DFT results

crystal; space group; functional; result
tetragonal ZrSiSe; P4/nmm; DFT-r2SCAN; "Zr 4d PDOS per atom integrated over occupied states 3.0; EF-referenced center of mass of the occupied Zr 4d partial DOS -3.27 eV; Si 3p PDOS per atom integrated over occupied states 2.8; Se 4p PDOS per atom integrated over occupied states 4.5; EF-referenced center of mass of the occupied Se 4p partial DOS -3.95 eV"
orthorhombic In5TaZr6; Cmmm; DFT-r2SCAN; "In 5p PDOS per atom integrated over occupied states 2.3; EF-referenced center of mass of the occupied In 5p partial DOS -2.56 eV"
orthorhombic In2Ca3As4; Pnnm; r2SCAN+rVV10; "In 5s PDOS per atom integrated over occupied states 1.0; normalized first moment of the occupied In 5s projected density of states about the VBM -6.40 eV; In 5p PDOS per atom integrated over occupied states 1.8; As 4s PDOS per atom integrated over occupied states 1.7; normalized first moment of the occupied As 4s projected density of states about the VBM -10.45 eV; As 4p PDOS per atom integrated over occupied states 4.4"
cubic RhMgBa2O6; Fm-3m; DFT-r2SCAN; "Ba 5p PDOS per atom integrated over occupied states 5.9; normalized first moment of the occupied Ba 5p projected density of states about the VBM -10.35 eV; Rh 4d PDOS per atom integrated over occupied states 6.5; normalized first moment of the occupied Rh 4d projected density of states about the VBM -4.82 eV; O 2p PDOS per atom integrated over occupied states 5.1; normalized first moment of the occupied O 2p projected density of states about the VBM -2.12 eV"
triclinic C12H14N2O5; P-1; r2SCAN+rVV10; "N 2p PDOS per atom integrated over occupied states 2.8; normalized first moment of the occupied N 2p projected density of states about the VBM -5.79 eV"
Sr8Cu3In4N5; Immm; DFT-r2SCAN; "N 2p PDOS per atom integrated over occupied states 4.7; EF-referenced center of mass of the occupied N 2p partial DOS -2.48 eV"
hexagonal InIrCe; P-62m; DFT-r2SCAN; "In 5s PDOS per atom integrated over occupied states 1.1; EF-referenced center of mass of the occupied In 5s partial DOS -5.84 eV; In 5p PDOS per atom integrated over occupied states 1.9; EF-referenced center of mass of the occupied In 5p partial DOS -2.62 eV"
monoclinic InAu6Ge2; C2/m; DFT-r2SCAN; "Ge 4s PDOS per atom integrated over occupied states 1.7; EF-referenced center of mass of the occupied Ge 4s partial DOS -8.35 eV; Ge 4p PDOS per atom integrated over occupied states 2.7; EF-referenced center of mass of the occupied Ge 4p partial DOS -3.93 eV"
monoclinic Gd3LaS6; P2_1/m; DFT-r2SCAN; "S 3p PDOS per atom integrated over occupied states 4.7; normalized first moment of the occupied S 3p projected density of states about the VBM -2.02 eV"
rhombohedral ZnCu2Ba; R3m; DFT-r2SCAN; "Ba 5p PDOS per atom integrated over occupied states 6.0; EF-referenced center of mass of the occupied Ba 5p partial DOS -14.28 eV; Cu 3d PDOS per atom integrated over occupied states 9.8; EF-referenced center of mass of the occupied Cu 3d partial DOS -3.07 eV; Zn 3d PDOS per atom integrated over occupied states 10; EF-referenced center of mass of the occupied Zn 3d partial DOS -7.55 eV"
triclinic C4H12Cu3N20; P-1; r2SCAN+rVV10; "H 1s PDOS per atom integrated over occupied states 0.7; normalized first moment of the occupied H 1s projected density of states about the VBM -6.03 eV"
trigonal ThAgRbCl6; P-31c; r2SCAN+rVV10; "Rb 4p PDOS per atom integrated over occupied states 6.0; normalized first moment of the occupied Rb 4p projected density of states about the VBM -9.30 eV; Ag 4d PDOS per atom integrated over occupied states 9.9; normalized first moment of the occupied Ag 4d projected density of states about the VBM -1.40 eV; Th 6d PDOS per atom integrated over occupied states 2.0; Th 5f PDOS per atom integrated over occupied states 0.6"